Q: What does the RPA on formation and cohesion (on r2SCAN's orbitals) give for Y2Ti2O7 (yttrium dititanate) (C2/m)?
A: The cohesive energy by the RPA is 6.71 eV per atom.

Task: estimate the the RPA on formation and cohesion (on r2SCAN's orbitals) result for cyclododecasulfur (sulfur).
Answer: cohesive energy by the RPA 2.71 eV per atom and formation energy by the RPA 0.03 eV per atom
As measured, S (Fddd) has a cohesive energy of 279 kJ/mol (enthalpy of atomization). As measured, S (β (monoclinic), P21/c) has a formation enthalpy of 0.3 kJ/mol.

Task: estimate the the RPA on formation and cohesion (on r2SCAN's orbitals) result for CaF6Ir (R-3).
Answer: cohesive energy by the RPA 4.10 eV per atom and formation energy by the RPA -2.46 eV per atom

Task: estimate the the RPA on formation and cohesion (on r2SCAN's orbitals) result for GeSe (germanium selenide) (Cmcm).
Answer: cohesive energy by the RPA 3.23 eV per atom
In experiments on GeSe (Pnma), the cohesive energy is 642 kJ/mol (heats of formation).

Q: What does the RPA on formation and cohesion (on r2SCAN's orbitals) give for BaCuSF (barium copper sulfur fluoride) (P4/nmm)?
A: The cohesive energy by the RPA is 4.42 eV per atom and the formation energy by the RPA is -2.289 eV per atom.

Task: estimate the the RPA on formation and cohesion (on r2SCAN's orbitals) result for BCoTi (Pnma).
Answer: cohesive energy by the RPA 5.43 eV per atom

Q: What does the RPA on formation and cohesion (on r2SCAN's orbitals) give for calcite-type iron borate?
A: The cohesive energy by the RPA is 5.58 eV per atom and the formation energy by the RPA is -2.15 eV per atom.